## monoclinic Rb<sub>8</sub>O<sub>3</sub>F<sub>2</sub> (C2/m)
r²SCAN+rVV10 results
nearest neighbours (Rb–O): 2.66 Å
nearest neighbours (Rb–F): 2.85 Å

## (XeF2)(IF5) (I4/m)
r²SCAN+rVV10 results
nearest neighbours (I–F): 1.85 Å
nearest neighbours (Xe–F): 2.03 Å

## tetragonal Ga<sub>2</sub>MgSiAs<sub>4</sub> (I-42m)
r2SCAN results
nearest neighbours (Si–As): 2.36 Å
nearest neighbours (Ga–As): 2.47 Å
nearest neighbours (Mg–As): 2.58 Å

## TlCaTmBr6 (P-31c)
r²SCAN+rVV10 results
nearest neighbours (Tm–Br): 2.75 Å
nearest neighbours (Ca–Br): 2.88 Å
nearest neighbours (Tl–Br): 3.27 Å

## B2 CsF
r2SCAN results
nearest neighbours (Cs–F): 3.15 Å

## orthorhombic Ta-Co-Ru-Ir compound TaCoRuIr (Pmmm)
r2SCAN results
nearest neighbours (Co–Ir): 2.68 Å
nearest neighbours (Ta–Ru): 2.68 Å

## monoclinic Mg-Pd-Au compound MgPd<sub>6</sub>Au<sub>2</sub> (C2/m)
r2SCAN results
nearest neighbours (Pd–Pd): 2.78 Å
nearest neighbours (Mg–Pd): 2.79 Å
nearest neighbours (Pd–Au): 2.79 Å

## rhombohedral NiPt<sub>2</sub>Ge<sub>4</sub> (nickel platinum germanide) (R-3m)
r2SCAN results
nearest neighbours (Pt–Ge): 2.48 Å
nearest neighbours (Ni–Ge): 2.50 Å